DFT results

Q: What does DFT-r2SCAN give for Ti₂Pd₅Cu (I4/mmm)?
A: The unit-cell volume (Z = 2) is 233.0 Å³.

Q: What does DFT-PBE give for α-calcium difluoride?
A: The conventional cell volume is 167.5 Å³ and the number of formula units Z is 4.

Q: What does PET-OMat-S (machine-learned potential) give for Ru₄Ni₃ (C2/m)?
A: The unit cell volume (14 atoms) is 175.8 Å³.

Q: What does DFT-r2SCAN give for NbAsTe (Immm)?
A: The unit cell volume is 256.7 Å³ and the number of atoms in the cell is 12.

Q: What does PBE+U give for Er₄Gd₂Zn₂Si₇ (C2/m)?
A: The volume of the conventional unit cell (30 atoms) is 601.8 Å³.

Q: What does DFT-r2SCAN give for Ba₆IrPtAu₂ (R3)?
A: The cell volume (hexagonal axes, Z = 3) is 1220 Å³.

Q: What does r2SCAN+U give for chrysoberyl-type beryllium chromite?
A: The unit-cell volume is 253.7 Å³, the number of formula units Z is 4 and the volume per atom is 9.060 Å³.

Task: estimate the DFT-r2SCAN result for CaPdSi2Ge (I4mm).
Answer: conventional cell volume (Z = 2) 183.5 Å³

Q: What does r2SCAN+rVV10 give for AgTaMo₂S₆ (Cmcm)?
A: The unit cell volume (Z = 4) is 761.2 Å³.

Q: What does DFT (LDA) give for Sn₆SSeTe₄ (Cm)?
A: The cell volume is 766.6 Å³ and the number of atoms in the cell is 24.

Q: What does PET-OMat-S (machine-learned potential) give for Mg3Cd (P63/mmc)?
A: The cell volume is 174.9 Å³ and the number of atoms in the cell is 8.

Q: What does r2SCAN+rVV10 give for TiV₂Cr (Immm)?
A: The cell volume V is 108.0 Å³, the number of formula units Z is 2 and the volume per atom is 13.49 Å³.

Task: estimate the HSEsol result for TiNb4 (C2/m).
Answer: conventional cell volume (Z = 2) 172.7 Å³

Task: estimate the DFT-r2SCAN result for YCuIn (P6̄2m).
Answer: unit cell volume (Z = 3) 188.3 Å³

Q: What does DFT (LDA) give for rock-salt YN (Fm-3m)?
A: The volume of the unit cell is 111.3 Å³ and the number of formula units Z is 4.

Q: What does DFT-HSE06 give for Bi₁₂NiO₂₀ (I23)?
A: The unit-cell volume (66 atoms) is 1064 Å³.

Q: What does DFT-r2SCAN give for AgIrO₃ (P1̄)?
A: The unit cell volume (10 atoms) is 132.0 Å³.

Q: What does DFT-PBE give for Lu₂Ti₂BS₃ (P3̄m1)?
A: The volume of the conventional unit cell is 131.8 Å³ and the number of atoms in the cell is 8.

Task: estimate the DFT-r2SCAN result for CaAl₂Ge₂ (P3̄m1).
Answer: unit cell volume 107.6 Å³ and number of formula units Z 1

Q: What does DFT-r2SCAN give for Ti₂InC MAX phase?
A: The cell volume is 120.1 Å³, the number of formula units Z is 2 and the volume per atom is 15.02 Å³.

Q: What does r2SCAN+U+rVV10 give for RbTl2TiCl6 (P-1)?
A: The unit cell volume (Z = 1) is 298.4 Å³.

Task: estimate the PET-OMat-S (machine-learned potential) result for Re4Fe2PtPd3 (P4mm).
Answer: cell volume 144.8 Å³ and number of formula units Z 1

Task: estimate the r2SCAN+rVV10 result for In₂Te (P3̄m1).
Answer: unit cell volume 90.42 Å³, number of formula units Z 1 and volume per atom 30.14 Å³

Q: What does DFT-r2SCAN give for KCr₃S₅ (C2/m)?
A: The conventional cell volume (Z = 4) is 702.4 Å³ and the volume per atom is 19.51 Å³.